DFT results

| Compound | Symmetry | Theory | Result |
|---|---|---|---|
| InNi2U2 | No. 127 | r2SCAN meta-GGA | magnitude of the U spin magnetic moment with spin-orbit coupling 1.78 μ_B |
| InTaTi6 | No. 166 | r2SCAN meta-GGA | magnitude of the Ta spin magnetic moment with spin-orbit coupling 0.51 μ_B; net spin moment with SOC 5.52 μB per formula unit |
| NbNpRb2O6 | No. 225 | r2SCAN meta-GGA | magnitude of the Np spin magnetic moment with spin-orbit coupling 1.70 μ_B |
| ULa3Cs3S8 | No. 166 | r2SCAN+rVV10 | magnitude of the U spin magnetic moment with spin-orbit coupling 1.76 μ_B; net spin moment with SOC 1.88 μB per formula unit |
| MgSbF6 | R-3 | r2SCAN meta-GGA | magnitude of the Sb spin magnetic moment with spin-orbit coupling 0.17 μ_B |
| OsLuBa2O6 | No. 225 | r2SCAN meta-GGA | magnitude of the Os spin magnetic moment with spin-orbit coupling 1.28 μ_B |
| CsCmGeS4 | No. 19 | r2SCAN+rVV10 | Cm-site μ_spin magnitude (incl. SO coupling) 6.56 μ_B |
| CmBr2 | No. 194 | r2SCAN+rVV10 | Cm-site μ_spin magnitude (incl. SO coupling) 6.94 μ_B |
| CuRhCoHf | No. 47 | r2SCAN meta-GGA | magnitude of the Hf spin magnetic moment with spin-orbit coupling 0.15 μ_B; magnitude of the Co spin magnetic moment with spin-orbit coupling 1.19 μ_B; net spin moment with SOC 0.84 μB per formula unit |
| IrY2O6 | No. 136 | r2SCAN meta-GGA | magnitude of the Ir spin magnetic moment with spin-orbit coupling 1.07 μ_B; magnitude of the O spin magnetic moment with spin-orbit coupling 0.15 μ_B |
| PuNpSc2O8 | No. 65 | r2SCAN+U | magnitude of the Np spin magnetic moment with spin-orbit coupling 1.03 μ_B; magnitude of the Pu spin magnetic moment with spin-orbit coupling 3.30 μ_B; net spin moment with SOC 4.79 μB per formula unit |
| Pu3SrK4O12 | No. 148 | r2SCAN+U | magnitude of the Pu spin magnetic moment with spin-orbit coupling 1.75 μ_B; net spin moment with SOC 5.62 μB per formula unit |
| SnPd5Mn | No. 123 | r2SCAN meta-GGA | magnitude of the Mn spin magnetic moment with spin-orbit coupling 4.18 μ_B; net spin moment with SOC 4.30 μB per formula unit |
| KCm(NH2)4 | No. 15 | r2SCAN meta-GGA | Cm-site μ_spin magnitude (incl. SO coupling) 6.28 μ_B |
| OsTl2Cl4F2 | No. 12 | r2SCAN+rVV10 | magnitude of the Os spin magnetic moment with spin-orbit coupling 0.90 μ_B |
| Pt6CoW | No. 12 | r2SCAN meta-GGA | magnitude of the Co spin magnetic moment with spin-orbit coupling 2.25 μ_B; net spin moment with SOC 2.40 μB per formula unit |
| Al3Pd2U | No. 191 | r2SCAN meta-GGA | magnitude of the U spin magnetic moment with spin-orbit coupling 2.24 μ_B |
| CeAuIn | P-62m | r2SCAN meta-GGA | magnitude of the Ce spin magnetic moment with spin-orbit coupling 1.00 μ_B; net spin moment with SOC 1.06 μB per formula unit |
| Cu2Tl2NaF7 | No. 139 | r2SCAN meta-GGA | magnitude of the Cu spin magnetic moment with spin-orbit coupling 0.74 μ_B |
| KBaPuO4 | I4mm | r2SCAN+U | magnitude of the Pu spin magnetic moment with spin-orbit coupling 2.50 μ_B |
| Ni2BiBP2O10 | No. 11 | r2SCAN+U | magnitude of the Ni spin magnetic moment with spin-orbit coupling 1.73 μ_B |
| Fe5MoHf6 | No. 65 | r2SCAN meta-GGA | magnitude of the Hf spin magnetic moment with spin-orbit coupling 0.15 μ_B; magnitude of the Mo spin magnetic moment with spin-orbit coupling 0.19 μ_B; net spin moment with SOC 1.87 μB per formula unit |
| UPb2AgS5 | No. 36 | r2SCAN+rVV10 | magnitude of the U spin magnetic moment with spin-orbit coupling 1.09 μ_B |
| Cr2Ra3H12 | No. 164 | r2SCAN meta-GGA | magnitude of the Cr spin magnetic moment with spin-orbit coupling 2.09 μ_B |
| URu6P4 | P-6m2 | r2SCAN meta-GGA | magnitude of the U spin magnetic moment with spin-orbit coupling 1.57 μ_B; net spin moment with SOC 1.63 μB per formula unit |
| Zn6MnHf2 | No. 164 | r2SCAN meta-GGA | magnitude of the Mn spin magnetic moment with spin-orbit coupling 3.47 μ_B |
| FeTaB3 | No. 63 | r2SCAN meta-GGA | magnitude of the Fe spin magnetic moment with spin-orbit coupling 1.70 μ_B |
| Mn3Tl4Cl10 | No. 139 | r2SCAN+U+rVV10 | magnitude of the Mn spin magnetic moment with spin-orbit coupling 4.41 μ_B |
| Ga2CrSbO8 | Cmmm | r2SCAN+U | magnitude of the Cr spin magnetic moment with spin-orbit coupling 1.12 μ_B |
| Ir4Rh5Co | No. 123 | r2SCAN meta-GGA | magnitude of the Co spin magnetic moment with spin-orbit coupling 2.20 μ_B |
| PuPb2TlBr8 | No. 10 | r2SCAN+rVV10 | magnitude of the Pu spin magnetic moment with spin-orbit coupling 4.62 μ_B; net spin moment with SOC 4.84 μB per formula unit |
| Gd2FrF7 | No. 65 | r2SCAN meta-GGA | magnitude of the Gd spin magnetic moment with spin-orbit coupling 6.82 μ_B |